First-principles data

HSE06 run on brownmillerite Fe2Sr2O5 in Ima2, #46 finished: electronic part of the relative permittivity (εel) = 4.36, refractive index n = 2.09, double refraction = 0.072, normal-incidence reflectivity from ε∞ = 0.124, αel = 15.4 Å³ per formula unit
r²SCAN run on γ-aluminium oxyhydroxide in Cmc2_1, #36 finished: electronic part of the relative permittivity (εel) = 2.73, minimum optical phonon frequency at q = 0 = 231 cm⁻¹, maximum phonon frequency ω_max at Γ (with NAC) = 3466 cm⁻¹, mean wavenumber of the polar vibrational modes = 462 cm⁻¹
HSE06 run on Ti7Zr5O24 in P2, #3 finished: electronic part of the relative permittivity (εel) = 5.20, refractive index n = 2.28, double refraction = 0.171, normal-incidence reflectivity from ε∞ = 0.152, αel = 54.9 Å³ per formula unit
r2SCAN and r2SCAN+rVV10 run on CaY2Se2S2 in P2/m finished: electronic part of the relative permittivity (εel) = 5.46, ε0 − ε∞ = 7.46, refractive index n = 2.34, double refraction = 0.191, normal-incidence reflectivity from ε∞ = 0.161, αel = 26.6 Å³ per formula unit
r²SCAN run on Ba2Pd(PO4)2 in C2/m finished: electronic part of the relative permittivity (εel) = 3.01, ε0 − ε∞ = 3.79, refractive index n = 1.73, double refraction = 0.159, normal-incidence reflectivity from ε∞ = 0.072, αel = 20.3 Å³ per formula unit
r2SCAN+U and HSE06 run on CrMgAgF6 in P-31c, #163 finished: electronic part of the relative permittivity (εel) = 2.25, ε0 − ε∞ = 3.00, refractive index n = 1.50, double refraction = 0.021, normal-incidence reflectivity from ε∞ = 0.040, αel = 8.52 Å³ per formula unit
r²SCAN run on H-type lanthanum disilicate finished: electronic part of the relative permittivity (εel) = 3.45, ε0 − ε∞ = 10.5, refractive index n = 1.86, double refraction = 0.038, normal-incidence reflectivity from ε∞ = 0.090, αel = 15.6 Å³ per formula unit [expt.: La2Si2O7 (phase not stated): refractive index 1.752 (at 589 nm, least principal value)]
HSE06 run on PtZn2O4 in P4_322, #95 finished: electronic part of the relative permittivity (εel) = 4.85, refractive index n = 2.20, double refraction = 0.011, normal-incidence reflectivity from ε∞ = 0.141, αel = 10.5 Å³ per formula unit
r²SCAN run on Sn3Zn2O8 in P6_3mc, #186 finished: electronic part of the relative permittivity (εel) = 4.00, ε0 − ε∞ = 6.82, refractive index n = 2.00, double refraction = 0.157, normal-incidence reflectivity from ε∞ = 0.111, αel = 18.8 Å³ per formula unit
r2SCAN+U and HSE06 run on MnGdGe2O7 in Cmme, #67 finished: electronic part of the relative permittivity (εel) = 3.95, ε0 − ε∞ = 8.07, refractive index n = 1.99, double refraction = 0.110, normal-incidence reflectivity from ε∞ = 0.109, αel = 15.0 Å³ per formula unit
HSE06 run on InNiLa3S7 in P6_3, #173 finished: electronic part of the relative permittivity (εel) = 6.31, refractive index n = 2.51, double refraction = 0.049, normal-incidence reflectivity from ε∞ = 0.185, αel = 43.2 Å³ per formula unit
r²SCAN run on BaSnAs2O8 in P-3, #147 finished: electronic part of the relative permittivity (εel) = 3.15, ε0 − ε∞ = 8.34, refractive index n = 1.77, double refraction = 0.005, normal-incidence reflectivity from ε∞ = 0.078, αel = 17.6 Å³ per formula unit